r2SCAN+U predicts that Mn3SnO8 (P63mc) has a root-mean-square displacement of Mn along one axis at 0 K of 0.034 Å, a root-mean-square displacement of Sn along one axis at 0 K of 0.030 Å and a root-mean-square displacement of O along one axis at 0 K of 0.051 Å. r2SCAN+rVV10 gives Y2MgTe4 (Fd-3m) a root-mean-square displacement of Y along one axis at 0 K of 0.044 Å, a root-mean-square displacement of Mg along one axis at 0 K of 0.062 Å and a root-mean-square displacement of Te along one axis at 0 K of 0.042 Å. r2SCAN predicts that BaB4Se7 (Pmn21) has a root-mean-square displacement of Ba along one axis at 0 K of 0.043 Å, a root-mean-square displacement of B along one axis at 0 K of 0.059 Å and a root-mean-square displacement of Se along one axis at 0 K of 0.040 Å. r2SCAN+rVV10 gives K5Te3 (I4/m) a root-mean-square displacement of K along one axis at 0 K of 0.068 Å and a root-mean-square displacement of Te along one axis at 0 K of 0.047 Å. r2SCAN gives La(CN2)Br (P21/m) a root-mean-square displacement of La along one axis at 0 K of 0.035 Å, a root-mean-square displacement of C along one axis at 0 K of 0.057 Å, a root-mean-square displacement of N along one axis at 0 K of 0.062 Å and a root-mean-square displacement of Br along one axis at 0 K of 0.045 Å. r2SCAN gives gunningite (ZnSO4·H2O) a root-mean-square displacement of Zn along one axis at 0 K of 0.045 Å, a root-mean-square displacement of H along one axis at 0 K of 0.133 Å, a root-mean-square displacement of S along one axis at 0 K of 0.042 Å and a root-mean-square displacement of O along one axis at 0 K of 0.063 Å. r2SCAN gives YVO4 (I41/amd) a root-mean-square displacement of Y along one axis at 0 K of 0.035 Å, a root-mean-square displacement of V along one axis at 0 K of 0.037 Å and a root-mean-square displacement of O along one axis at 0 K of 0.061 Å. r2SCAN+U predicts that orthorhombic perovskite CaCrO3 has a root-mean-square displacement of Ca along one axis at 0 K of 0.048 Å, a root-mean-square displacement of Cr along one axis at 0 K of 0.036 Å and a root-mean-square displacement of O along one axis at 0 K of 0.055 Å. r2SCAN gives Ti8ON7 (Fm-3m) a root-mean-square displacement of Ti along one axis at 0 K of 0.038 Å, a root-mean-square displacement of O along one axis at 0 K of 0.053 Å and a root-mean-square displacement of N along one axis at 0 K of 0.049 Å. r2SCAN gives CuUO4 (P21/c) a root-mean-square displacement of Cu along one axis at 0 K of 0.042 Å, a root-mean-square displacement of U along one axis at 0 K of 0.026 Å and a root-mean-square displacement of O along one axis at 0 K of 0.061 Å. r2SCAN predicts that InRhF6 (R-3) has a root-mean-square displacement of In along one axis at 0 K of 0.035 Å, a root-mean-square displacement of Rh along one axis at 0 K of 0.033 Å and a root-mean-square displacement of F along one axis at 0 K of 0.063 Å. r2SCAN+rVV10 gives LaAgSnSe3 (P21/m) a root-mean-square displacement of Ag along one axis at 0 K of 0.050 Å, a root-mean-square displacement of La along one axis at 0 K of 0.038 Å, a root-mean-square displacement of Sn along one axis at 0 K of 0.046 Å and a root-mean-square displacement of Se along one axis at 0 K of 0.045 Å.